compound & symmetry & theory & result \\
\hline
CaRuSi & P4/nmm & r2SCAN meta-GGA & elastic constant C$_{11}$ 190 GPa; elastic constant C$_{12}$ 60.8 GPa; elastic constant C$_{13}$ 41.9 GPa; elastic constant C$_{33}$ 70.4 GPa; elastic constant C$_{44}$ 35.8 GPa; elastic constant C$_{66}$ 92.8 GPa \\
Ag4 Al4 Y3 & #71 & r2SCAN meta-GGA & elastic constant C$_{44}$ 52.0 GPa; elastic constant C$_{55}$ 54.3 GPa; elastic constant C$_{66}$ 54.3 GPa \\
C$_2$H$_{18}$F$_6$N$_8$O$_2$Si & #2 & r2SCAN+rVV10 & elastic constant C$_{45}$ 0.3 GPa; elastic constant C$_{46}$ -0.7 GPa; elastic constant C$_{56}$ -1.9 GPa \\
Sr2 Zn3 & #71 & r2SCAN meta-GGA & elastic constant C$_{44}$ 17.2 GPa; elastic constant C$_{55}$ 6.5 GPa; elastic constant C$_{66}$ 33.8 GPa \\